1. CoMn5Si6 (Immm, No. 71): GGA-PBEsol (remark: not the ground state) cell volume V (24 atoms) 314.5 Å³, volume per atom 13.11 Å³
2. Cu3BaO4 (Pm-3n, No. 223): GGA-PBEsol unit-cell volume 196.7 Å³, number of formula units Z 2
3. β-Mg3As2 (P-3m1): PET-MAD-S 1.6 (machine-learned potential) cell volume 105.8 Å³, number of atoms in the cell 5
4. Al4NP3 (P3m1, No. 156): LDA cell volume (Z = 1) 139.3 Å³, volume per atom 17.41 Å³
5. rhombohedral B4C: rev-vdW-DF2 cell volume (hexagonal axes) 332.6 Å³, number of formula units Z 9, volume per atom 7.390 Å³
6. Co2Fe6Mn (C2/m, No. 12): r²SCAN unit cell volume 211.7 Å³, number of formula units Z 2
7. Cu2CaTe2 (P-3m1, No. 164): BEEF-vdW conventional cell volume (5 atoms) 125.0 Å³
8. Zn3Sb2 (Pn-3m): AM05 volume of the unit cell 245.0 Å³, number of atoms in the cell 10, volume per atom 24.50 Å³
9. InPO4 (I-4, No. 82): HSE06 unit cell volume 217.1 Å³, number of formula units Z 2
10. Ni4Pd2Pt (R3m, No. 160): EAM (force field) volume of the unit cell (hexagonal axes) 266.9 Å³, number of formula units Z 3
11. ZrNbB4 (P6/mmm): r²SCAN unit cell volume 58.34 Å³, number of atoms in the cell 6, volume per atom 9.724 Å³
12. PbHfSe3 (P-1): GGA-PBEsol cell volume (10 atoms) 269.5 Å³
13. Al2GaScN4 (P-42m, No. 111): r2SCAN+rVV10 unit cell volume 92.75 Å³, number of atoms in the cell 8
14. Ta2LuLaO8 (C2, No. 5): PBE0-1/3 conventional cell volume (24 atoms) 305.3 Å³, volume per atom 12.72 Å³
15. Ag2Au4La (I4/mmm, No. 139): LDA volume of the conventional unit cell 265.6 Å³, number of atoms in the cell 14
16. Mn3As2 (Pn-3m): r2SCAN+rVV10 unit-cell volume 199.2 Å³, number of atoms in the cell 10